DFT results

DFT (PBEsol) predicts that Sb2GaP2As (P3m1) has a unit-cell volume of 163.8 Å³ and a number of formula units Z of 1.
DFT (PBEsol) predicts that Sc2AlInN4 (Cm) has a conventional cell volume of 173.2 Å³ and a number of formula units Z of 2.
r²SCAN+U predicts that Ca5Mn4O9 (I4/mmm) has a cell volume of 450.4 Å³ and a number of atoms in the cell of 36.
r2SCAN meta-GGA predicts that PbGe7 (Pmm2) has a conventional cell volume of 198.8 Å³, a number of formula units Z of 1 and a volume per atom of 24.85 Å³.
DFT (PBE) gives AlB2-type TiB2 (P6/mmm) a unit cell volume (Z = 1) of 25.70 Å³ and a volume per atom of 8.566 Å³.
DFT-LDA gives CaLaAuGa (F-43m) a unit cell volume of 380.0 Å³ and a number of atoms in the cell of 16.
DFT (PBE) gives GaAl3P2Sb2 (R3m) a volume of the conventional unit cell (hexagonal axes, 24 atoms) of 609.0 Å³.
DFT (PBEsol) predicts that Cs2RuO2Cl4 (I4/mmm) has a volume of the conventional unit cell (18 atoms) of 510.1 Å³.